| Crystal | Symmetry | Method | Minimum ħω_p over polarizations [eV] | Solar absorptance of a flat surface [%] | Plasmonic quality factor −ε_1/ε_2 at 555 nm | Reflectance (555 nm) [%] | Reflectance difference between polarizations at 555 nm [points] |
|---|---|---|---|---|---|---|---|
| Ac2MgTe7 | Cmmm | r²SCAN+rVV10 | 0.45 | 46 | 0.46 | 61 | 55 |